Simulation summary

| Crystal | Space group | Theory | Result |
|---|---|---|---|
| MgAlPO | I-4m2, #119 | r2SCAN+rVV10 | net magnetic moment 0.00 μB per atom |
| interface between pentaniobium trisilicide and gallium arsenide (001) | - | r²SCAN | interface energy 1.14 J/m² |
| CsAgMnCl4 | P2_1/m, #11 | r2SCAN+U+rVV10 shifted to the HSE06 gap | refractive index at long wavelengths 1.75; electronic permittivity 3.07; refractive index at 589 nm 1.78; birefringence at long wavelengths 0.040; birefringence at 589 nm 0.042; Abbe number 39 |
| BaPdZnSn2 | I-4m2, #119 | r²SCAN | mean Bader charge (Ba) 1.26 e; mean Bader charge (Pd) -0.74 e; mean Bader charge (Zn) 0.00 e; mean Bader charge (Sn) -0.26 e |